hexagonal ZrCrP (P-62m) was studied in DFT (r2SCAN), where its cell volume (Z = 3) equals 137.3 Å³.
Within r²SCAN+rVV10, monoclinic CaSc2Se4 (P2/m) is found to have a cell volume (7 atoms) of 175.4 Å³.
orthorhombic LaYTe2N6 (Amm2) was studied in DFT (r2SCAN), where its cell volume equals 306.1 Å³ and its number of atoms in the cell equals 20.
MnSnS3 (R3m) was studied in vdW-DF-C09, where its cell volume (hexagonal axes, Z = 3) equals 292.1 Å³.
Within r²SCAN+rVV10, BaAu2SiSe4 (I222) is found to have a cell volume of 431.4 Å³ and a number of atoms in the cell of 16.
monoclinic ZnCr2O2Cl4 (Cm) was studied in DFT (r2SCAN), where its cell volume (Z = 4) equals 735.5 Å³.
Within LAK, cubic KFeO3 (Pm-3m) is found to have a cell volume of 57.12 Å³ and a number of atoms in the cell of 5.
Within DFT (r2SCAN), monoclinic Sr2Cu2ZrSe5 (C2/m) is found to have a cell volume (20 atoms) of 469.4 Å³ and a volume per atom of 23.47 Å³.
Hf2SiN4 (Imma) was studied in PET-OMat-S (machine-learned potential), where its cell volume (28 atoms) equals 328.6 Å³.
Within r²SCAN+rVV10, trigonal Ca5Sb2Te3Cl10 (P-3m1) is found to have a cell volume of 579.2 Å³ and a number of atoms in the cell of 20.
Within DFT (r2SCAN), MnP-type PdGe is found to have a cell volume of 129.1 Å³, a number of formula units Z of 4 and a volume per atom of 16.13 Å³.
cubic ScIn3N4 (Pm-3m) was studied in DFT (r2SCAN), where its cell volume equals 99.25 Å³, its number of formula units Z equals 1 and its volume per atom equals 12.41 Å³.